First-principles data

RPBE gives the (11$\bar{2}$0) facet of Sc$_4$Rh$_3$Sn (R$\bar{3}$m) an adsorption energy of N by RPBE of -1.10 eV.
RPBE predicts that the (11$\bar{2}$) facet of Ni$_3$Pt$_7$ (C2/m) has an adsorption energy of N by RPBE of 0.26 eV.
RPBE predicts that the (001) facet of Nb$_5$C$_4$ (I4/m) has an adsorption energy of N by RPBE of -1.69 eV.